First-principles data

In experiments on K2FeF5 (Pna21), the ordered moment is 3 μB (for Fe, extrapolated to 0 K). Calculations on K2FeF5 (Pnma) with HSE yield a maximum absolute local magnetic moment on Fe (atomic-sphere integration) of 4.06 μB and a maximum absolute local magnetic moment on F (atomic-sphere integration) of 0.12 μB.
With r2SCAN+U, we obtain for CuMn4O8 (C2/m) an electron effective mass m* of 2.70 m₀.
Calculations on SrRuSn3 (I4mm) with r²SCAN yield a bandwidth of hyperbolic dispersion of 0.00 eV and a mean interband ε″ (800–2500 nm) of 33.
With r2SCAN+rVV10, we obtain for MnGeS3 (P21/c) an electron effective mass m* of 3.20 m₀.